The (100) face of Ag-Zn compound Ag₄Zn₅ in I4/mmm (slab thickness = 16.5 Å) was studied in r2SCAN+SOC (remark: doubtful: it includes the strain energy of another functional's geometry), where its surface energy per unit area equals 1.10 J/m2. Within r2SCAN, RbZr2(AsO4)3 in R-3c is found to have a Fröhlich coupling constant α for electrons of 11.1, a hole polaron coupling constant (Froehlich alpha) of 6.07 and an averaged LO-phonon energy E_LO of 61 meV. Sr₂MnN₃ (strontium manganese nitride) in Cmce was studied in HSE06, where its calculated electronic band gap equals 1.65 eV. RbK₂AgO (rubidium potassium silver oxide) in P4/mmm was studied in r2SCAN+rVV10, where its hull distance equals 115 meV atom⁻¹, its crystal binding energy relative to isolated atoms equals 2.35 eV per atom and its density ρ equals 3.12 g/cm3. Within r2SCAN, the Ta-Nb-In compound Ta₂Nb₂In in C2/m is found to have a lightness (L*) of 80, an a* (CIELAB colour) of 0.00, a CIE 1976 b* coordinate of 3 and a CIELAB chroma C* of 3. Rb2NaCrI6 in C2/m was studied in r2SCAN+U+rVV10 shifted to the HSE06 gap, where its 589 nm refractive index for polarization 47° off the c-axis equals 2.20, its refractive index at 589 nm for light polarized at 34° to a equals 2.41 and its refractive index for 589 nm light polarised parallel to the b-axis equals 2.43. the Mg-Pd-Pb compound Mg₅PdPb in P4/mmm was studied in r2SCAN, where its Pd 4d projected DOS at the Fermi level (states/eV per Pd atom) equals 0.062, its Pb 6s projected DOS at the Fermi level (states/eV per Pb atom) equals 0.031 and its Pb 6p projected DOS at the Fermi level (states/eV per Pb atom) equals 0.36. Within r2SCAN and r2SCAN+rVV10, yellow-phase cesium tin iodide is found to have a high-frequency dielectric constant ε_∞ of 4.86, an ε_ion of 15.7, an optical refractive index of 2.20, a n_max − n_min of 0.190, a sub-bandgap reflectance of 0.141 and an electronic polarizability volume of 29.1 Å³ per formula unit. the Ta-Mo compound TaMo₇ in Pmmm was studied in r2SCAN, where its ⟨q_Bader⟩(Ta) equals 0.63 e and its ⟨q_Bader⟩(Mo) equals -0.09 e. trigonal Nd₂O₃(0001) contacted by tetragonal TaAs(103) was studied in r2SCAN+rVV10 with HSE06 band edges (remark: this method failed a lab check: a barrier's change between two metals on one substrate; 4f levels left out), where its electron Schottky barrier equals 1.83 eV and its hole Schottky barrier equals 3.45 eV. Within r2SCAN, LaSc(BO3)2 in R-3 is found to have a number of electrons in occupied 2p states per B atom of 1.0, a B 2p-band center vs. VBM (occupied states) of -4.09 eV, a number of electrons in occupied 2p states per O atom of 4.9 and an O 2p-band center vs. VBM (occupied states) of -2.41 eV. Within r2SCAN, ScPd₅Si (scandium palladium silicide) in P4/mmm (remark: metallic, and in good metals electrons carry most of the heat) is found to have an electronic thermal conductivity κ_e at 300 K estimated using the Wiedemann-Franz law of 110 W/(m K), a B/G of 2.44, a compressional wave velocity of 5.32 km s⁻¹, a S-wave velocity V_S of 2.74 km s⁻¹, a mean sound velocity v_m of 3.06 km s⁻¹, a Debye characteristic temperature of 366 K and a κ_L,min of 0.97 W/(m K).